DFT results

Within r2SCAN+rVV10 with HSE06 band edges, N vacancy in C16H8F4N2S2 [P21/c] is found to have a ZPL energy for hole capture by the -1 charge state of 2.73 eV, a relaxation energy for hole capture in charge state -1 of 0.42 eV, an average vibrational quantum for hole capture by a center of charge -1 of 94 meV, a classical barrier ΔEb for non-radiative hole capture in the -1 charge state of 3.20 eV, a PL peak position for radiative hole capture by the -1 charge state of 2.31 eV and a PL FWHM (300 K, hole capture, initial charge -1) of 0.48 eV.
Rb2GaB5O10·4H2O [C2221, orthorhombic] was studied in r2SCAN shifted to the HSE06 gap, where its static refractive index n(0) equals 1.49, its optical permittivity ε_opt equals 2.23, its refractive index at 589 nm equals 1.50, its Δn(λ → ∞) equals 0.026, its optical anisotropy Δn (589 nm) equals 0.027 and its constringence equals 78.